According to r2SCAN with independent particles and HSE06's gap, at long wavelengths, Mo3AlMgLiO12 (space group #2) has a long-wave birefringence by independent particles of 0.035 and a long-wave refractive index by independent particles of 1.89.
According to r2SCAN with independent particles and HSE06's gap, at long wavelengths, GaAsHI (space group #156) has a long-wave birefringence by independent particles of 0.134 and a long-wave refractive index by independent particles of 2.52.
At the r2SCAN with independent particles and HSE06's gap, at long wavelengths level, YKGe2O6 (space group #15) shows a long-wave birefringence by independent particles of 0.036 and a long-wave refractive index by independent particles of 1.72.
At the r2SCAN with independent particles and HSE06's gap, at long wavelengths level, CdZnSi2As4 (space group I-4) shows a long-wave birefringence by independent particles of 0.007 and a long-wave refractive index by independent particles of 3.23.
At the r2SCAN with independent particles and HSE06's gap, at long wavelengths level, dolomite-type CaSnB2O6 shows a long-wave birefringence by independent particles of 0.071 and a long-wave refractive index by independent particles of 1.72. When it is measured, the size of the birefringence is 0.118 (nordenskioldine) and the refractive index is 1.778 (nordenskiöldine, dolomite type, at 589 nm, in the basal plane, natural mineral).